Calculated properties

Within PET-OMat-S (machine-learned potential), magnesium silver indium selenide (Mg$_2$AgInSe$_4$) (I$\bar{4}$2m, #121) is found to have a conventional cell volume of 446.4 Å³, a number of atoms in the cell of 16 and a volume per atom of 27.90 Å³.
the Zr-Re-Ga compound Zr$_4$ReGa$_3$ (I4/mcm, #140) was studied in GGA-PBE, where its conventional cell volume (Z = 4) equals 595.5 Å³.
LaTi$_2$Si$_2$N (I4/mmm, #139) was studied in HSE06 hybrid DFT, where its conventional cell volume equals 208.5 Å³ and its number of atoms in the cell equals 12.
Within r2SCAN meta-GGA, lanthanum fluoride (LaF) (P$\bar{3}$m1, #164) is found to have a conventional cell volume (Z = 22) of 1034 Å³ and a volume per atom of 23.50 Å³.
gamma′-AlNi$_3$ (Pm$\bar{3}$m, #221) was studied in EAM (force field), where its conventional cell volume equals 44.11 Å³, its number of atoms in the cell equals 4 and its volume per atom equals 11.03 Å³.
B2 AlCo (Pm$\bar{3}$m, #221) was studied in MACE-MPA-0 (machine-learned potential), where its conventional cell volume equals 23.16 Å³, its number of formula units Z equals 1 and its volume per atom equals 11.58 Å³.
Within r²SCAN+rVV10, Y$_5$As$_4$Te (C2/m, #12) is found to have a conventional cell volume (Z = 2) of 505.6 Å³.
Within MACE-MPA-0 (machine-learned potential), Ca$_3$NSb (Pm$\bar{3}$m, #221) is found to have a conventional cell volume of 115.4 Å³ and a number of formula units Z of 1.
Within GGA-PBEsol, the La-Cu-Al compound LaCuAl (Imm2, #44) is found to have a conventional cell volume (Z = 4) of 250.1 Å³.
In$_2$GaSb$_2$As (Imm2, #44) was studied in PET-OMAD-S+D3(BJ) (machine-learned potential), where its conventional cell volume equals 350.6 Å³ and its number of atoms in the cell equals 12.
lithium copper sulfide (LiCuS) (Cmcm, #63) was studied in PET-OMat-S+D3(BJ) (machine-learned potential), where its conventional cell volume equals 163.9 Å³, its number of atoms in the cell equals 12 and its volume per atom equals 13.66 Å³.
the Nb-Ru-Ni compound NbRu$_2$Ni (P4/mmm, #123) was studied in GGA-PBEsol, where its conventional cell volume equals 53.87 Å³, its number of atoms in the cell equals 4 and its volume per atom equals 13.47 Å³.
Within PET-OMAD-S+D3(BJ) (machine-learned potential), Ga$_5$AlP$_3$As$_3$ (Pm, #6) is found to have a conventional cell volume (12 atoms) of 249.3 Å³.
Within r2SCAN meta-GGA, gallium oxide (GaO) (P4$_1$2$_1$2, #92) is found to have a conventional cell volume (16 atoms) of 256.5 Å³ and a volume per atom of 16.03 Å³.
Within Stillinger-Weber (force field), Zn$_3$SeTe$_2$ (Imm2, #44) is found to have a conventional cell volume (Z = 2) of 317.5 Å³.
TaNb (Pm-3m) was studied in r2SCAN meta-GGA, where its conventional cell volume equals 36.10 Å³ and its number of atoms in the cell equals 2.
Within MACE-MPA-0 (machine-learned potential), Hg$_5$S$_3$SeTe (R3m, #160) is found to have a conventional cell volume (hexagonal axes, 30 atoms) of 894.7 Å³.
ZnSiN$_2$ (R$\bar{3}$m, #166) was studied in PET-OMAD-S+D3(BJ) (machine-learned potential), where its conventional cell volume (hexagonal axes, 12 atoms) equals 99.99 Å³ and its volume per atom equals 8.332 Å³.
Within r2SCAN meta-GGA, calcium manganese arsenide (CaMn$_2$As$_2$) (P$\bar{3}$m1, #164) is found to have a conventional cell volume of 107.8 Å³ and a number of formula units Z of 1.
Pa3Sb4 (I-43d) was studied in r²SCAN+rVV10, where its conventional cell volume (28 atoms) equals 768.0 Å³ and its volume per atom equals 27.43 Å³.
L21 InCu2Tb was studied in r2SCAN meta-GGA, where its conventional cell volume (Z = 4) equals 287.0 Å³.
Within r2SCAN meta-GGA, Ag$_2$PbSeI$_2$ (R3m, #160) is found to have a conventional cell volume (hexagonal axes, 36 atoms) of 1174 Å³ and a volume per atom of 32.61 Å³.
CdBe$_4$S$_4$Se (I$\bar{4}$m2, #119) was studied in GGA-PBEsol, where its conventional cell volume equals 329.8 Å³, its number of atoms in the cell equals 20 and its volume per atom equals 16.49 Å³.
titanium niobium tungsten nitride (TiNbWN$_3$) (Imm2, #44) was studied in TPSS, where its conventional cell volume equals 123.2 Å³, its number of atoms in the cell equals 12 and its volume per atom equals 10.27 Å³.
Within GGA-PBEsol, NaCrSe2 (R-3m) is found to have a conventional cell volume (hexagonal axes, Z = 3) of 241.9 Å³.
Within SevenNet-0 (machine-learned potential), Ba3Zr2TiO9 (P4/mmm) is found to have a conventional cell volume of 220.4 Å³, a number of atoms in the cell of 15 and a volume per atom of 14.70 Å³.
Bi$_5$SbO$_8$(PO$_4$)$_2$ (P2, #3) was studied in r²SCAN+rVV10, where its conventional cell volume (Z = 1) equals 311.0 Å³ and its volume per atom equals 12.96 Å³.
the La-Pd compound LaPd$_5$ (P6/mmm, #191) was studied in MACE-MPA-0 (machine-learned potential), where its conventional cell volume (Z = 1) equals 114.9 Å³ and its volume per atom equals 19.15 Å³.
barium magnesium bromide (BaMg$_2$Br$_6$) (P$\bar{3}$1m, #162) was studied in r²SCAN+rVV10, where its conventional cell volume (Z = 1) equals 285.6 Å³.
Rh4PdBe5 (P4/mmm) was studied in r2SCAN meta-GGA, where its conventional cell volume equals 106.7 Å³ and its number of formula units Z equals 1.
RuCo2NiRhAl5 (Amm2) was studied in HSE06 hybrid DFT (remark: doubtful), where its conventional cell volume equals 246.4 Å³ and its number of atoms in the cell equals 20.
kurnakovite (MgB$_3$O$_3$(OH)$_5$·5H$_2$O) was studied in r²SCAN+rVV10, where its conventional cell volume equals 480.0 Å³, its number of atoms in the cell equals 64 and its volume per atom equals 7.500 Å³.